Calculations on NaPbIrH6 in P3m1 with PBEsol yield a wavenumber of the lowest-lying optical phonon at the Brillouin zone centre (negative if imaginary) of 62.82 cm^-1, a mean high-frequency relative permittivity of 6.539, a direction-averaged n(0) of 2.557 and a birefringence Δn (ne − no) of -0.294.

With r²SCAN+U, we obtain for CsBa2NpO5 in Immm a distance to the convex hull of 0.0 meV per atom and a density of 6.62 g/cm3.

With HSE06, we obtain for a vacancy on the Ga sublattice (V_Ga) in GaAg2BO4 in I-4 a (2−/3−) thermodynamic transition level above the valence band edge of 1.77 eV and a (2−/3−) thermodynamic transition level below the conduction band edge of 0.30 eV.

Calculations on Pb2NaRbAs2 in P3m1 (T = 300 K) with r²SCAN+rVV10 yield a 3rd-order/2nd-order force ratio in percent for thermal displacements with classical statistics of 21, a four-phonon scattering as a percentage of all scattering of heat-carrying phonons of 17 and a tunnelling contribution as a percentage of thermal conductivity of 5.

Calculations on Al4MnY in Pmma with r²SCAN yield an on-site magnetic moment m_Y of -0.11 Bohr magnetons and an on-site magnetic moment m_Mn of 2.08 Bohr magnetons.

Calculations on Ti2WAl3 in P2/m with HSE06 yield an average volume per atom of 15.6 Å^3/atom.

Calculations on Mg2CoV2O8 in Cmce with HSE06 yield a theoretical minimum direct band gap of 3.71 eV.

With PET-MAD-S 1.6+D3(BJ) (machine-learned potential), we obtain for NaKRbSb in P-6m2 an average volume per atom of 38.6 Å^3/atom.